Zr2Co2Sn (Cmmm) by DFT-LDA → volume of the conventional unit cell 166.4 Å³, number of formula units Z 2, volume per atom 16.64 Å³
Ra2NdBiO6 (C2/m) by r²SCAN+rVV10 → unit cell volume (20 atoms) 342.0 Å³
AuSc$_4$N$_3$ (P6$_3$/mmc, hexagonal) by DFT (r2SCAN) → unit-cell volume (Z = 2) 216.6 Å³, volume per atom 13.54 Å³
In4P2AsSb (Pmm2) by PET-OMat-S (machine-learned potential) → volume of the conventional unit cell (8 atoms) 236.8 Å³
ordered Ga$_{0.75}$Al$_{0.25}$As (P3m1, trigonal) by hybrid DFT (HSE06) → cell volume 183.5 Å³, number of atoms in the cell 8
Nd$_2$NiO$_4$ (Fmmm, orthorhombic) by rigid-ion Morse (force field) → conventional cell volume 378.5 Å³, number of atoms in the cell 28, volume per atom 13.52 Å³
Pt$_3$AlGeSi (P2$_1$/c, monoclinic) by DFT (r2SCAN) → unit cell volume (Z = 4) 374.6 Å³
CaO$_2$ (calcium peroxide) (C2/c, monoclinic) by r²SCAN+rVV10 → conventional cell volume (12 atoms) 145.9 Å³
Sr$_2$P (R$\bar{3}$m, rhombohedral) by r²SCAN+rVV10 → unit-cell volume (hexagonal axes, Z = 3) 366.6 Å³
NbN (niobium nitride) (P6$_3$mc, hexagonal) by SevenNet-0 (machine-learned potential) → cell volume (4 atoms) 53.65 Å³
Pb$_2$ZrSnO$_6$ (P4mm, tetragonal) by DFT (PBEsol) → unit-cell volume 140.6 Å³, number of atoms in the cell 10, volume per atom 14.06 Å³
Cd$_3$ZnTe$_2$Se$_2$ (Amm2, orthorhombic) by Stillinger-Weber (force field) → unit-cell volume 469.1 Å³, number of formula units Z 2